DFT results

r2SCAN+rVV10 gives LaOCl(001) (P4/nmm) grown on Cu(100) (Fm3̄m) (remark: this method missed its lab check) a bulk static dielectric constant of the film material along the film normal of 10.5 and a clamped-ion bulk permittivity of the film material in the film thickness direction of 3.95.